Simulation summary

With r2SCAN+rVV10, we obtain for NiFeO₃ (space group R32, #155) a cell volume (hexagonal axes) of 280.5 Å³ and a number of atoms in the cell of 30.
Calculations on Ga₃Al₂PAs₄ (space group R3m, #160) with GFN1-xTB (tight binding) yield a volume of the conventional unit cell (hexagonal axes) of 682.1 Å³, a number of formula units Z of 3 and a volume per atom of 22.74 Å³.
Calculations on GdCu₂InCr₈S₁₆ (space group R3m, #160) with r2SCAN yield a volume of the unit cell (hexagonal axes, 84 atoms) of 1574 Å³ and a volume per atom of 18.74 Å³.
Calculations on MgZn₅O₆ (space group C2, #5) with rigid-ion Morse (force field) yield a unit cell volume (Z = 2) of 281.5 Å³.
Calculations on Si₅Ge₃ (space group P4̄3m, #215) with Tersoff (force field) yield a volume of the unit cell of 167.6 Å³ and a number of formula units Z of 1.
With PBEsol, we obtain for YMnC (space group P4₂/mmc, #131) (remark: not the ground state) a cell volume (6 atoms) of 92.88 Å³.
With r2SCAN, we obtain for YSc₂GaN₄ (space group Cmmm, #65) a cell volume (16 atoms) of 188.5 Å³ and a volume per atom of 11.78 Å³.
With PET-OMat-S (machine-learned potential), we obtain for CoNiSi₂ (space group P2₁, #4) a unit-cell volume of 88.68 Å³, a number of formula units Z of 2 and a volume per atom of 11.09 Å³.